1. Tb2Cr2C3 (space group C2/m, #12): r2SCAN (remark: 4f moments left out) net magnetic moment 0.00 μB per formula unit